Simulation summary

Compound	Symmetry	Method	F_vib including zero-point energy at 50 K [meV per atom]	F_vib including zero-point energy at 100 K [meV per atom]	F_vib including zero-point energy at 200 K [meV per atom]	F_vib including zero-point energy at 298 K [meV per atom]	F_vib including zero-point energy at 600 K [meV per atom]	F_vib including zero-point energy at 1000 K [meV per atom]
MgMn2Te4	Fd-3m	r2SCAN+rVV10	23	16	-10	-48	-207	-478